Fe3NiSi4 (R3) by DFT (LDA) -> total magnetic moment 1.66 μB per formula unit
Be4CrO5 (P42/mmc) by r2SCAN+U -> total magnetic moment 0.00 μB per formula unit
Ag2Be6GaAlO10 (P-3m1) by DFT-r2SCAN -> total magnetic moment 0.00 μB per formula unit
VGe (Pnma) by DFT-r2SCAN -> total magnetic moment 0.00 μB per formula unit
FeCoRhSbAs4 (P21/c) by r2SCAN+rVV10 -> total magnetic moment 0.00 μB per formula unit
silver gallium ditelluride (I-42d) by HSEsol -> total magnetic moment 0.00 μB per formula unit
Ca15Eu(O2)16 (I4/mmm) by PBE0 (remark: the magnetic order is undecided) -> total magnetic moment 7.00 μB per formula unit
Mg2LaNi9 (R-3m) by DFT-PBEsol (remark: doubtful) -> total magnetic moment 1.93 μB per formula unit
black dioptase (copper(II) metasilicate) (R-3) by DFT-r2SCAN -> total magnetic moment 0.00 μB per formula unit
Ca2ZrO4 (P4122) by r2SCANh -> total magnetic moment 0.00 μB per formula unit
MnPt6Cu (P4/mmm) by DFT-r2SCAN -> total magnetic moment 0.00 μB per formula unit
In2Ga2SiTe4 (C2) by r2SCAN+rVV10 -> total magnetic moment 0.00 μB per formula unit
ZrNb7 (R-3m) by DFT-r2SCAN -> total magnetic moment 0.00 μB per formula unit
mercury(II) sulfide (P63/mmc) by r2SCAN+D4 -> total magnetic moment 0.00 μB per formula unit
La2N3H3 (Pnma) by DFT-r2SCAN -> total magnetic moment 0.00 μB per formula unit
SrGd2O4 (Pnma) by r2SCAN+rVV10 -> total magnetic moment 0.00 μB per formula unit